Simulation summary

ScTaP2 [P4/mmm, no. 123], using the ScZrP2 cell parameters | r2SCAN | mean distance to the nearest neighbour 2.647 Å | mean distance from the Ta site to its 6 nearest neighbours 2.649 Å
AgCu4 [I4/mmm, no. 139], (110) surface, d_slab = 7.5 Å | HSE06 (remark: doubtful) | density of states within about 0.2 eV of the Fermi level 0.281 states/eV per atom